Calculated properties

orthorhombic Bi2La (space group Cmmm) | SevenNet-l3i5 (machine-learned potential) | cell volume (12 atoms): 390.6 Å³
hexagonal YLaS2F2 (space group P6_3mc) | r2SCAN+rVV10 | conventional cell volume (12 atoms): 255.1 Å³
rhombohedral Ga2Mg6Ca3Sr (space group R3m) | PBEsol | unit cell volume (hexagonal axes): 930.1 Å³ | number of formula units Z: 3 | volume per atom: 25.84 Å³
monoclinic ordered Ta0.5Nb0.5C (space group C2/m) | PBE | volume of the unit cell: 269.8 Å³ | number of atoms in the cell: 24
orthorhombic GaSrSi (space group Pmmm) | r2SCAN+SOC | cell volume V: 143.3 Å³ | number of formula units Z: 2
Zn3Ga2Te4 (space group Pmm2) | r2SCAN+rVV10 | unit cell volume: 1014 Å³ | number of formula units Z: 4
orthorhombic Fe2O3 (space group Pmma) | r2SCAN+U | unit cell volume (Z = 8): 445.6 Å³
Ag2CuGaF6 (space group C2/m) | r2SCAN+D4 | cell volume V: 266.1 Å³ | number of formula units Z: 2 | volume per atom: 13.30 Å³
NaNbI5Cl (space group P1) | PBEsol | conventional cell volume (Z = 1): 286.6 Å³
triclinic C28H30O2N8Se8S4 (space group P-1) | HSE06+D3 | volume of the unit cell (Z = 1): 960.0 Å³
rhombohedral HgMgLi2N2 (space group R3m) | PET-OMat-S (machine-learned potential) | unit cell volume (hexagonal axes): 217.3 Å³ | number of formula units Z: 3 | volume per atom: 12.07 Å³
LaNiBi2 (space group P4/nmm) | r²SCAN | unit cell volume: 210.7 Å³ | number of formula units Z: 2
orthorhombic Hf2PbBaO6 (space group Amm2) | rSCAN | volume of the unit cell (20 atoms): 285.2 Å³ | volume per atom: 14.26 Å³
monoclinic PbSnGe2Si2 (space group Cm) | PBEsol | unit cell volume: 626.9 Å³ | number of formula units Z: 4
Zr2AsPTeSe (space group Cm) | HSE06 | cell volume V (12 atoms): 249.3 Å³
CsLiMgS2 (space group I-4m2) | PET-OMAD-S (machine-learned potential) | cell volume: 239.1 Å³ | number of formula units Z: 2